Calculated properties

Within r2SCAN, Cl4H2Sr (Fdd2) is found to have a total magnetic moment of 0.00 μB per formula unit. MnO6Sr2Ti (Fm-3m) was studied in TPSS (remark: other calculations of this phase find no net moment), where its total magnetic moment equals 2.99 μB per formula unit. half-Heusler LiMgSb (F-43m) was studied in PBEsol, where its total magnetic moment equals 0.00 μB per formula unit. Within r2SCAN, Co3Ge2 (Pmma) is found to have a total magnetic moment of 2.64 μB per formula unit. BaFe2Se3 (Pnma) was studied in RPBE (remark: in its own antiferromagnetic order), where its total magnetic moment equals 0.00 μB per formula unit. TiTa5S (P4/nmm) was studied in r2SCAN+rVV10, where its total magnetic moment equals 0.00 μB per formula unit. anti-ThCr2Si2-type BiEr2O2 (I4/mmm) was studied in PBEsol+SOC (remark: other calculations of this phase find no net moment), where its total magnetic moment equals 5.37 μB per formula unit. Within r2SCAN, ZrGe2 (Cmcm) is found to have a total magnetic moment of 0.00 μB per formula unit.